Simulation summary

| compound | space group | lab value | theory | result |
|---|---|---|---|---|
| sulvanite Cu3NbSe4 | P-43m | - | r2SCAN+rVV10 | density 5.63 g/cm³; energy above competing phases -72 meV/atom; cohesive energy 4.32 eV/atom |
| MnGeO₃ | P2₁/c, #14 | MnGeO3 (orthopyroxene (enstatite type), Pbca): density 4.777 g/cm³ (X-ray lattice constants) | r2SCAN+U | density 5.45 g/cm³; energy above competing phases 75 meV/atom |
| Cs3NbF8 | I-42m | - | r²SCAN | density 4.61 g/cm³; energy above competing phases 27 meV/atom; cohesive energy 4.56 eV/atom |
| ZnNaSb | Pnma, #62 | - | GGA-PBE | density 4.81 g/cm³; energy above competing phases -87 meV/atom; cohesive energy 1.95 eV/atom |
| MnO | R-3m, #166 | MnO (rocksalt, Fm-3m): density 5.45 g/cm³ | r2SCAN+U | density 5.35 g/cm³; energy above competing phases 45 meV/atom |
| CoSrN | Cmcm, #63 | - | r2SCAN+rVV10 | density 5.07 g/cm³; energy above competing phases 6 meV/atom; cohesive energy 4.52 eV/atom |
| PtYSb | F-43m, #216 | - | r²SCAN | density 9.44 g/cm³; energy above competing phases -173 meV/atom; cohesive energy 5.47 eV/atom |
| 1T-HfSe₂ | P-3m1, #164 | density 7.46 g/cm³ | r2SCAN+D4 | density 7.24 g/cm³; energy above competing phases -222 meV/atom |
| Ca2Ni3Os3B4 | Imm2 | - | GGA-PBE | density 9.63 g/cm³; energy above competing phases 92 meV/atom; cohesive energy 5.92 eV/atom; states at Fermi level 0.26 per eV per atom |
| BeKH₃ perovskite | - | - | r²SCAN | density 1.83 g/cm³; cohesive energy 2.37 eV/atom |
| NiNa₂Br₄ | Cmmm, #65 | - | r2SCAN+rVV10 | density 3.78 g/cm³; energy above competing phases 47 meV/atom; cohesive energy 3.15 eV/atom |
| Li3RaHg2 | P6/mmm | - | r²SCAN | density 6.90 g/cm³; energy above competing phases 29 meV/atom; cohesive energy 1.52 eV/atom; states at Fermi level 0.41 per eV per atom |